First-principles data

r²SCAN run on CoNi8Ir2 (C2/m) finished: Co 3d contribution to N(EF) in states per eV per Co atom = 1.18, Ni 3d contribution to N(EF) in states per eV per Ni atom = 0.94, Ir 5d contribution to N(EF) in states per eV per Ir atom = 0.79
r²SCAN run on Y6SiSe5 (C2/m) finished: Y 4d contribution to N(EF) in states per eV per Y atom = 0.67, Si 3p contribution to N(EF) in states per eV per Si atom = 0.073, Se 4p contribution to N(EF) in states per eV per Se atom = 0.067
r²SCAN run on Ag2Au7Ga2 (Immm) finished: Ag 4d contribution to N(EF) in states per eV per Ag atom = 0.050, Au 5d contribution to N(EF) in states per eV per Au atom = 0.075, Ga 4s contribution to N(EF) in states per eV per Ga atom = 0.11, Ga 4p contribution to N(EF) in states per eV per Ga atom = 0.34
r²SCAN run on Pd12In3Sb (P4/mmm) finished: Pd 4d contribution to N(EF) in states per eV per Pd atom = 0.60, In 5s contribution to N(EF) in states per eV per In atom = 0.18, In 5p contribution to N(EF) in states per eV per In atom = 0.17, Sb 5s contribution to N(EF) in states per eV per Sb atom = 0.041, Sb 5p contribution to N(EF) in states per eV per Sb atom = 0.28